Simulation summary

- triclinic Ba8Al10O41B12 (space group P-1, triclinic), F-for-O substitution, 2i position, fractional coordinates 0.06, 0.29, 0.87: r2SCAN with HSE06 band edges (+1/−1) defect level above the top of the valence band 4.69 eV, (+1/−1) defect level below the bottom of the conduction band 1.56 eV
- wurtzite GaN (space group P63mc), Be on Ga's site next to Mg on Ga's site: r2SCAN (remark: the host may rearrange around Be_Ga–Mg_Ga(+1)) (+1/−1) defect level above the top of the valence band -0.33 eV